Simulation summary

Q: What does DFT-PBEsol give for TaRh2Ni (space group P4/mmm)?
A: The bulk resistivity × MFP, directional mean is 9.882 10⁻¹⁶ Ω m², the ab-plane ρ × λ is 9.281 10⁻¹⁶ Ω m², the ρ0λ along c is 11.35 10⁻¹⁶ Ω m², the Poisson's ratio from the Hill-averaged bulk and shear moduli is 0.287, the longitudinal sound velocity vl (polycrystalline) is 5.778 km s⁻¹ and the vt (polycrystal) is 3.159 km s⁻¹.